Calculated properties

Q: What does r²SCAN+rVV10 give for InTeI [#14]?
A: The net moment is 0.00 μB/formula unit.

Task: estimate the r2SCAN meta-GGA result for Zn2PdF6 [#162].
Answer: net moment 0.00 μB/formula unit